First-principles data

Sc5Se6 (C2/m) by r²SCAN with the coupling to phonons => r2SCAN Sommerfeld coefficient 17.32 mJ/(mol K²)
orthorhombic Ti4GeSi7 (I2_12_12_1, No. 24) by r²SCAN with the coupling to phonons => r2SCAN Sommerfeld coefficient 13.52 mJ/(mol K²)
hexagonal TbNi2Ir3 (P6/mmm, No. 191) by r²SCAN with the coupling to phonons => r2SCAN Sommerfeld coefficient 16.49 mJ/(mol K²)
tetragonal DyCu2Si2 (I4/mmm, No. 139) by r²SCAN with the coupling to phonons => r2SCAN Sommerfeld coefficient 3.30 mJ/(mol K²)
rhombohedral BaTh3As4 (R-3m, No. 166) by r²SCAN with the coupling to phonons => r2SCAN Sommerfeld coefficient 9.94 mJ/(mol K²)
orthorhombic Nb2Ge (Cmce, No. 64) by r²SCAN with the coupling to phonons => r2SCAN Sommerfeld coefficient 6.27 mJ/(mol K²)
Ca4Ta3NbN8 (R-3m) by r²SCAN with the coupling to phonons => r2SCAN Sommerfeld coefficient 29.07 mJ/(mol K²)
monoclinic Hf3ZrO (Cm, No. 8) by r²SCAN with the coupling to phonons => r2SCAN Sommerfeld coefficient 8.68 mJ/(mol K²)